DFT results

- SeO2 (space group P42/mbc): r²SCAN+rVV10 square root of the c-axis mean-square displacement (MSD) of Se at 298 K 0.100 angstrom, 298 K rms displacement ⟨u_⊥c²⟩^(1/2) of selenium atoms 0.118 angstrom, square root of the c-axis mean-square displacement (MSD) of O at 298 K 0.125 angstrom, 298 K rms displacement ⟨u_⊥c²⟩^(1/2) of oxygen atoms 0.143 angstrom